Na₄Br₃F [No. 221] | r2SCAN meta-GGA (remark: doubtful: the cell and its end members may not have kept one structure) | energy of mixing from NaF and NaBr in the Fm-3m structure: 140.3 meV/atom